* rhombohedral KCmS2 [R-3m]: r2SCAN+rVV10 n-type DOS effective mass 1.2 m_0, effective DOS N_c (T = 300 K) 3.3e+19 cm^-3, energy offset of the next same-spin conduction band 0.05 eV, hole effective mass 0.86 m_0, valence band DOS mass 1.4 m_0, N_V (300 K) 4.1e+19 cm^-3
* orthorhombic In1 Li1 S1 Se1 [I212121], -3% uniaxial strain along [100]: GGA-PBEsol lowest Γ-point phonon frequency excluding acoustic modes (imaginary reported as negative) 69.37 cm⁻¹, mean clamped-ion dielectric constant 5.728, static refractive index n(0) averaged over directions 2.393